formula, space group, theory, result
Mg2Cd4S3Se3, P2/m, DFT (r2SCAN), volume of the conventional unit cell 250.4 Å³; number of atoms in the cell 12
BiGeSbO6, P312, DFT (r2SCAN), volume of the conventional unit cell 114.8 Å³; number of atoms in the cell 9
PbSi4Ge4C, P1, hybrid DFT (HSE06), volume of the conventional unit cell (10 atoms) 202.7 Å³
Li3AsSSe3, Cm, DFT (PBEsol), volume of the conventional unit cell 359.0 Å³; number of atoms in the cell 16; volume per atom 22.44 Å³
CaPtMnSi2, I-4m2, PET-OMat-S (machine-learned potential), volume of the conventional unit cell 165.1 Å³; number of formula units Z 2; volume per atom 16.51 Å³
Al3P2As, P3m1, DFT (r2SCAN), volume of the conventional unit cell 127.8 Å³; number of formula units Z 1
CdZnS2, I-42d, r2SCAN+rVV10, volume of the conventional unit cell (16 atoms) 351.5 Å³
Nb5Ag3, Cmm2, DFT (PBEsol), volume of the conventional unit cell (Z = 2) 274.4 Å³; volume per atom 17.15 Å³
Ca2BiTaO6, P4/mmm, DFT (PBE), volume of the conventional unit cell 152.5 Å³; number of formula units Z 1
KMg4Sb3, P4/mmm, PET-MAD-S 1.6+D3(BJ) (machine-learned potential), volume of the conventional unit cell 235.6 Å³; number of atoms in the cell 8; volume per atom 29.45 Å³
HoCo2B2, I4/mmm, DFT (r2SCAN), volume of the conventional unit cell (10 atoms) 115.1 Å³; volume per atom 11.51 Å³
EuAg4Sb2, R-3m, DFT (r2SCAN), volume of the conventional unit cell (hexagonal axes) 478.4 Å³; number of formula units Z 3
CsAgSe, Cmcm, DFT (r2SCAN), volume of the conventional unit cell (Z = 4) 484.1 Å³; volume per atom 40.34 Å³
Zr2TiN3, P-3m1, PET-MAD-S 1.6 (machine-learned potential), volume of the conventional unit cell 67.76 Å³; number of atoms in the cell 6
Mg2PbHgTe4, P3m1, hybrid DFT (HSE06), volume of the conventional unit cell (Z = 1) 298.1 Å³
B19 WIr, -, DFT (PBEsol), volume of the conventional unit cell (4 atoms) 58.85 Å³
MoCrN, P4/nmm, DFT (PBE), volume of the conventional unit cell (6 atoms) 64.32 Å³
Ru4SiPd, P-6m2, DFT (PBE), volume of the conventional unit cell (6 atoms) 84.26 Å³
Fe5Ga3Ge2, P4/mmm, DFT (r2SCAN), volume of the conventional unit cell 134.3 Å³; number of atoms in the cell 10
ZrPtGe2, P4/nmm, DFT (r2SCAN), volume of the conventional unit cell (8 atoms) 139.0 Å³; volume per atom 17.38 Å³
HfCoB, P-62m, MACE-MPA-0 (machine-learned potential), volume of the conventional unit cell 105.7 Å³; number of atoms in the cell 9; volume per atom 11.74 Å³
CaZn2GaAl, Imm2, DFT (r2SCAN), volume of the conventional unit cell 188.6 Å³; number of atoms in the cell 10
VFe2Pd8, C2/m, DFT (r2SCAN), volume of the conventional unit cell 318.1 Å³; number of atoms in the cell 22
VSi, Amm2, DFT (PBE), volume of the conventional unit cell 52.83 Å³; number of formula units Z 2